First-principles data

[MACE-MPA-0+D3(BJ) (machine-learned potential)] HAlO₂ [No. 36]: unit cell volume = 128.1 Å³, number of formula units Z = 4
[SevenNet-l3i5+D3(BJ) (machine-learned potential)] W₂SiGeO₈ [No. 6] (remark: doubtful: it relaxed to a cell whose proportions differ from the given one's by over 8%): conventional cell volume = 124.9 Å³, number of formula units Z = 1, volume per atom = 10.41 Å³